DFT results

Within r2SCAN+rVV10, amorphous Si78C22 at 2.515 g/cm³ (remark: a learned potential made the glass) is found to have a phonon entropy at 300 K of 1.95 k_B per atom and a ZPE of 75.4 meV atom⁻¹. glassy Al0.74Y0.16B0.1OxNy (N/(N+O) = 0.49) was studied in r2SCAN+rVV10 (remark: a learned potential made the glass), where its phonon entropy at 300 K equals 1.65 k_B per atom and its ZPE equals 91.7 meV atom⁻¹. Within r2SCAN+rVV10, amorphous Si85Mg15 oxynitride with 50% N (remark: a learned potential made the glass) is found to have a phonon entropy at 300 K of 1.46 k_B per atom and a ZPE of 104 meV atom⁻¹. amorphous C72Si20H8 at 2.715 g/cm³ was studied in r2SCAN+rVV10 (remark: a learned potential made the glass), where its phonon entropy at 300 K equals 0.873 k_B per atom and its ZPE equals 151 meV atom⁻¹. amorphous Ga41In31Ge15Sn13 oxide was studied in r2SCAN+rVV10 (remark: a learned potential made the glass), where its phonon entropy at 300 K equals 2.41 k_B per atom and its ZPE equals 69.0 meV atom⁻¹. glassy Si0.55Y0.4B0.05O1.775 was studied in r2SCAN+rVV10 (remark: a learned potential made the glass), where its phonon entropy at 300 K equals 2.02 k_B per atom and its ZPE equals 89.2 meV atom⁻¹. glassy Ge35S50Sb15 was studied in r2SCAN+rVV10 (remark: a learned potential made the glass), where its phonon entropy at 300 K equals 4.14 k_B per atom and its ZPE equals 35.1 meV atom⁻¹. glassy Si0.6Al0.4OxNy (N/(N+O) = 0.32) was studied in r2SCAN+rVV10 (remark: a learned potential made the glass), where its phonon entropy at 300 K equals 1.50 k_B per atom and its ZPE equals 102 meV atom⁻¹. Within r2SCAN meta-GGA, amorphous Fe51Co36Nb13 (remark: a learned potential made the glass; some cells are partly ordered) is found to have a phonon entropy at 300 K of 3.66 k_B per atom and a ZPE of 35.5 meV atom⁻¹. Within r2SCAN+rVV10, glassy Si0.57Hf0.29Pb0.14O1.86 (remark: a learned potential made the glass) is found to have a phonon entropy at 300 K of 2.21 k_B per atom and a ZPE of 86.4 meV atom⁻¹. Within r2SCAN+rVV10, glassy Hf0.54Zr0.26Al0.15La0.05O1.9 (remark: a learned potential made the glass) is found to have a phonon entropy at 300 K of 2.32 k_B per atom and a ZPE of 69.9 meV atom⁻¹. Within r2SCAN+rVV10, amorphous Ge20Te58Se22 (remark: a learned potential made the glass) is found to have a phonon entropy at 300 K of 5.60 k_B per atom and a ZPE of 21.5 meV atom⁻¹. glassy Al0.38La0.32Hf0.3O1.65 was studied in r2SCAN+rVV10 (remark: a learned potential made the glass), where its phonon entropy at 300 K equals 2.38 k_B per atom and its ZPE equals 70.2 meV atom⁻¹. Within r2SCAN+rVV10, glassy Ta0.69Si0.31O2.345 (remark: a learned potential made the glass) is found to have a phonon entropy at 300 K of 2.24 k_B per atom and a ZPE of 81.1 meV atom⁻¹. Within r2SCAN+rVV10, glassy As12Ge32Se28Te28 (remark: a learned potential made the glass) is found to have a phonon entropy at 300 K of 5.11 k_B per atom and a ZPE of 24.9 meV atom⁻¹. glassy Hf0.64La0.36OxNy (N/(N+O) = 0.28) was studied in r2SCAN+rVV10 (remark: a learned potential made the glass), where its phonon entropy at 300 K equals 2.79 k_B per atom and its ZPE equals 60.5 meV atom⁻¹.